DFT results

ZrV2N [Cmmm], under an applied pressure of 5 GPa by PBEsol+DMFT -> Sommerfeld constant 11.412 mJ/(mol K²)
ordered Nb3In0.5Ga0.5 [Pm-3] by PBEsol+DMFT -> Sommerfeld constant 19.516 mJ/(mol K²)
Hf5TaVC3 [P3m1] by PBEsol+DMFT -> Sommerfeld constant 37.77 mJ/(mol K²)
YTiCu [P4/nmm], lattice parameters set to YScCu values by PBEsol+DMFT -> Sommerfeld constant 9.357 mJ/(mol K²)
ZrWCoSi2 [I-4m2], biaxially strained by +1.5% in the (110) plane by PBEsol+DMFT -> Sommerfeld constant 26.240 mJ/(mol K²)
Ti3InN [Pm-3m] by PBEsol+DMFT -> Sommerfeld constant 14.790 mJ/(mol K²)
WNbS2Se2 [Amm2] by PBEsol+DMFT -> Sommerfeld constant 7.968 mJ/(mol K²)
KRuO3 [Pm-3m] by PBEsol+DMFT -> Sommerfeld constant 13.905 mJ/(mol K²)
V2CrRuN4 [P3m1] by PBEsol+DMFT -> Sommerfeld constant 16.848 mJ/(mol K²)
Ti4CuAg [P4/mmm], lattice parameters set to Ti4AuAg values by PBEsol+DMFT -> Sommerfeld constant 10.956 mJ/(mol K²)
Ta2Co [I4/mcm] by PBEsol+DMFT -> Sommerfeld constant 5.946 mJ/(mol K²)
VRuCoNi [Pmmm] by PBEsol+DMFT -> Sommerfeld constant 16.964 mJ/(mol K²)
WMoIr2Co4 [Amm2] by PBEsol+DMFT -> Sommerfeld constant 27.592 mJ/(mol K²)
TiRh3B [Pm-3m] by PBEsol+DMFT -> Sommerfeld constant 1.460 mJ/(mol K²)
TiNbCu4Al2 [P4/mmm], periodic 2/2 multilayer by PBEsol+DMFT -> Sommerfeld constant 18.056 mJ/(mol K²)
NiVO4 [C2/m] by PBEsol+DMFT -> Sommerfeld constant 18.372 mJ/(mol K²)
Ti6O [P-31m], +1.2% uniaxial strain along [0001] by PBEsol+DMFT -> Sommerfeld constant 14.126 mJ/(mol K²)
TaVGe [Imma] by PBEsol+DMFT -> Sommerfeld constant 6.423 mJ/(mol K²)
YTi2N3 [I4/mmm], under an applied pressure of 6 GPa by PBEsol+DMFT -> Sommerfeld constant 6.600 mJ/(mol K²)
Co2PtCu [P4mm] by PBEsol+DMFT -> Sommerfeld constant 81.40 mJ/(mol K²)
Co4Ga3Pb [P4/mmm] by PBEsol+DMFT -> Sommerfeld constant 26.168 mJ/(mol K²)
Hf2Ir2Co2InGa [P-4m2], P-4m2 order with 100% unlike pairs by PBEsol+DMFT -> Sommerfeld constant 43.504 mJ/(mol K²)
TiAl3N4 [Pm-3m] by PBEsol+DMFT -> Sommerfeld constant 4.456 mJ/(mol K²)
HfMnC [P-62m], biaxially strained by -2.4% in the (0001) plane by PBEsol+DMFT -> Sommerfeld constant 8.676 mJ/(mol K²)